First-principles data

TiPN₃ (C2/c) by r2SCAN shifted to the HSE06 gap -> refractive index at 589 nm in a direction 9° from the a axis 3.11, refractive index at 589 nm for light polarized along b 3.22, n(589 nm) nearly ⊥ ab 3.51
CaSbO₃ (R3) by r2SCAN shifted to the HSE06 gap -> index of refraction at 589 nm for light polarized perpendicular to the c-axis 2.17, real part of the refractive index for E ∥ c at 589 nm 2.06
Rb₃AgSe₂ (R3̄c) by r2SCAN+rVV10 shifted to the HSE06 gap -> index of refraction at 589 nm for light polarized perpendicular to the c-axis 1.92, real part of the refractive index for E ∥ c at 589 nm 2.19
Li₃Tl₃PtO₈ (R3̄m) by r2SCAN shifted to the HSE06 gap -> index of refraction at 589 nm for light polarized perpendicular to the c-axis 2.65, real part of the refractive index for E ∥ c at 589 nm 2.28
VCl₃ (vanadium(III) chloride) (P1̄) by r2SCAN+U+rVV10 shifted to the HSE06 gap -> RI at 589 nm (48° from the c axis) 1.90, refractive index n at 27° from [010] (λ = 589 nm) 2.09, RI at 589 nm (60° from the c axis) 2.11
VO₂F (vanadium dioxyfluoride) (Cc) by r2SCAN shifted to the HSE06 gap -> refractive index at 589 nm in a direction 25° from the a axis 2.21, refractive index at 589 nm for light polarized along b 2.22, RI at 589 nm (25° from the c axis) 2.38
12R-lead(II) iodide by r2SCAN shifted to the HSE06 gap+SOC -> index of refraction at 589 nm for light polarized perpendicular to the c-axis 3.07, real part of the refractive index for E ∥ c at 589 nm 2.80 [measured: PbI2 (P-3m1): refractive index 2.8 (at 589 nm, in the basal plane), refractive index 2.13 (at 589 nm, along c)]
Tl6AtBr5 (C2/m) by r2SCAN shifted to the HSE06 gap+SOC -> refractive index at 589 nm in a direction 45° from the a axis 2.66, RI at 589 nm (24° from the c axis) 2.69, refractive index at 589 nm for light polarized along b 2.70